According to r2SCAN+rVV10, triclinic C24H26N4O14Zn in P-1 has a volume of the unit cell (69 atoms) of 629.3 Å³.
At the r2SCAN+rVV10 level, cubic Y3InO6 in Ia-3 shows a unit cell volume (80 atoms) of 1151 Å³.
At the GGA-PBEsol level, A15 triniobium tin shows a volume of the unit cell of 145.4 Å³ and a number of atoms in the cell of 8.
At the r2SCAN+rVV10 level, monoclinic SrLaCuGaO5 in Cc shows a volume of the conventional unit cell of 484.6 Å³, a number of atoms in the cell of 36 and a volume per atom of 13.46 Å³.
At the r2SCAN+rVV10 level, monoclinic CsCu2IBr2 in Pm shows a volume of the unit cell (Z = 2) of 358.0 Å³.
At the LDA level, hexagonal Ga6N5P in P-6m2 shows a conventional cell volume of 196.1 Å³ and a number of atoms in the cell of 12.
According to HSE, tetragonal Rb2MnPbS4 in I-42m (remark: not the ground state) has a unit cell volume of 450.1 Å³ and a number of atoms in the cell of 16.
At the optB86b-vdW level, triclinic H3Br3O2 in P1 shows a volume of the unit cell of 166.0 Å³ and a number of atoms in the cell of 8.
At the GGA-PBE level, trigonal NiPtAsI in P3m1 shows a volume of the unit cell (Z = 1) of 80.35 Å³ and a volume per atom of 20.09 Å³.
At the GGA-PBEsol level, tetragonal CsAgF4 (cesium tetrafluoroargentate(III)) in P4/mmm shows a unit-cell volume (6 atoms) of 110.5 Å³ and a volume per atom of 18.42 Å³.
According to r2SCAN+rVV10, CsCoTe2 in P-1 has a cell volume (Z = 4) of 571.0 Å³ and a volume per atom of 35.69 Å³.
According to LDA, trigonal GaAl2B3N6 in P3m1 has a unit cell volume (Z = 1) of 97.39 Å³.